Calculated properties

Compound & Space group & Case & Theory & Result \\
\hline
Mg4Pd5Ga & P4/mmm & - & DFT (r2SCAN) & ΔH_f -0.70 eV atom⁻¹ \\
orthorhombic CoSn₂O₅ & Cmcm & T = 600 K & r2SCAN+U & ω at 50% κ_ph accumulation 59 cm-1; ω at 90% κ_ph accumulation 253 cm-1 \\